DFT results

When CsAc$_{2}$(IO$_{6}$)(O$_{2}$) [P2/m] is calculated with r²SCAN, the n(I 5p) per atom summed over filled states is 1.4, the centroid of the occupied I 5p PDOS (E$_{VBM}$ = 0) is -6.45 eV, the n(O 2p) per atom summed over filled states is 4.7 and the centroid of the occupied O 2p PDOS (E$_{VBM}$ = 0) is -2.75 eV.
We ran r²SCAN on Y$_{3}$Ir$_{2}$Pd [Cmmm] and found that its n(Y 4d) per atom summed over filled states is 2.1, its band center ε_4d − E$_{F}$ of occupied Y states is -2.80 eV, its n(Ir 5d) per atom summed over filled states is 8.1, its band center ε_5d − E$_{F}$ of occupied Ir states is -2.56 eV, its n(Pd 4d) per atom summed over filled states is 9.3 and its band center ε_4d − E$_{F}$ of occupied Pd states is -3.41 eV.
When EuV$_{2}$O$_{6}$ [C2/m] is calculated with r²SCAN, the C46 is 22.8 GPa.
When V$_{2}$NbFe [Fm$\bar{3}$m] is calculated with r²SCAN, the electronic density of states near the Fermi level (within about 0.2 eV) is 0.674 states/eV per atom and the average band velocity magnitude at E$_{F}$ is 4.064 10⁵ m/s.
When a neutral O vacancy defect in Sr$_{2}$CuFeO$_{3}$S [P4/nmm] (site 4f at 0.75 0.25 0.29, O-rich) is calculated with r²SCAN, the formation energy E$_{f}$ is 4.61 eV.
When LaInS$_{2}$ [R$\bar{3}$m] is calculated with SCAN+rVV10, the hole effective mass m$_{h}$* harmonically averaged over directions is 0.379 m_e.
We ran HSE03 on La at the Sr position in Sr$_{2}$Pt$_{4}$GaAl$_{3}$ [C222] (1 in 6) and found that its electronic density of states near the Fermi level (within about 0.4 eV) is 0.445 states/eV per atom.
We ran r²SCAN on Hf$_{3}$Nb$_{2}$Ge$_{3}$ [P6$_{3}$/mcm] and found that its ΔE$_{f}$ is -0.73 eV atom⁻¹.
When a Li vacancy defect in lithium metagermanate [Cmc2$_{1}$] is calculated with r2SCAN with HSE06 band edges (remark: further charges may be stable), the (0/−) defect level above the top of the valence band is 2.16 eV and the (0/−) defect level below the bottom of the conduction band is 3.51 eV.
When amorphous Te$_{63}$Sb$_{29}$Se$_{8}$ is calculated with r2SCAN with HSE06's shift (remark: a learned potential made the glass), the refractive index (1550 nm) is 4.816.
When CsAu$_{3}$Se$_{2}$ [P$\bar{3}$m1] (at 300 K) is calculated with r2SCAN+rVV10, the lattice contribution to the thermal conductivity is 0.48 W/m·K, the isotope-pure lattice thermal conductivity (LTC) is 0.48 W/m·K, the lattice thermal conductivity at a crystallite size of 100 nm is 0.43 W/m·K, the lattice thermal diffusivity is 0.35 mm²/s, the C$_{V}$ is 1.37 MJ/(m³ K) and the C$_{v}$-weighted anharmonic phonon linewidth as % of frequency is 6.0.
When Ca$_{2}$MgTe$_{3}$ [Cmcm] is calculated with r²SCAN, the ΔE$_{f}$ is -1.50 eV atom⁻¹.